Computed values

| Formula | Space group | Method | Result |
|---|---|---|---|
| Ru2NiGeSi2 | #123 | MACE-MPA-0 (machine-learned potential) | unit cell volume 75.15 Å³; number of formula units Z 1; volume per atom 12.52 Å³ |
| Zr2Cu2Si2AsP | #99 | r²SCAN-L | volume of the unit cell (8 atoms) 126.6 Å³ |